DFT results

Ga2S3 (R-3c, no. 167) was studied in GAM, where its unit cell volume (hexagonal axes) equals 576.3 Å³ and its number of formula units Z equals 6.